Calculated properties

Formula; Symmetry; Case; Functional; Sommerfeld parameter γ [mJ/(mol K²)]
VGe2; P6222; +3.6% biaxial strain in the (11-20) plane; PBEsol+DMFT; 9.357
orthorhombic Ca-Rh-Ag compound Ca2Rh2Ag; Immm; -; PBEsol+DMFT; 15.425
orthorhombic Ni-Co-Ga compound Ni3Co3Ga2; Pmmm; -; PBEsol+DMFT; 92.72
LuRhAu2; P4/mmm; on the lattice of ScRhAu2; PBEsol+DMFT; 1.312
hexagonal YNiSi (yttrium nickel silicide); P6_3/mmc; -; PBEsol+DMFT; 8.742
hexagonal MoNiAs (molybdenum nickel arsenide); P-62m; -; PBEsol+DMFT; 7.656
orthorhombic Co-Al compound Co2Al; Cmmm; (100) face, 6.0 Å thick; PBEsol+DMFT; 58.68
tetragonal Co-Pt compound CoPt; P4/nmm; -; PBEsol+DMFT; 42.80
tetragonal Ti-Mn-Fe compound Ti2MnFe; P4/mmm; -; PBEsol+DMFT; 13.820
trigonal Pt-Pd compound Pt7Pd2; P-31m; -; PBEsol+DMFT; 43.758
monoclinic CoRhAs2 (cobalt rhodium arsenide); P2_1/m; -; PBEsol+DMFT; 8.140
tetragonal MoS2 (molybdenum sulfide); P4_2/mnm; -; PBEsol+DMFT; 5.157
tetragonal ZrMn2P2 (zirconium manganese phosphide); I4/mmm; -; PBEsol+DMFT; 13.395
orthorhombic Al-Mo compound AlMo3; Immm; -; PBEsol+DMFT; 8.504
δ-Ga3Ni5; -; -; PBEsol+DMFT; 12.640
tetragonal Hf2PdSb3 (hafnium palladium antimonide); P-4m2; -; PBEsol+DMFT; 6.792
trigonal Nb2VS6 (niobium vanadium sulfide); P-31m; -; PBEsol+DMFT; 40.032
orthorhombic Mg-Rh-In compound Mg2RhIn; Cmcm; [001]–[010] shear strain: +3.6%; PBEsol+DMFT; 4.432
Co7Ni2; P-31m; -; PBEsol+DMFT; 151.20
monoclinic Cr6AlGa2C3 (chromium aluminum gallium carbide); C2/m; -; PBEsol+DMFT; 54.65
monoclinic Co-Ni-Cu compound Co2Ni3Cu2; Cm; -; PBEsol+DMFT; 116.48
trigonal NiNbTe (nickel niobium telluride); P3m1; same cell size and shape as NiSbTe; PBEsol+DMFT; 30.39
trigonal MoS7SeSn3; P3m1; -; PBEsol+DMFT; 11.41
Hf5WCo4; P4/mmm; -; PBEsol+DMFT; 42.70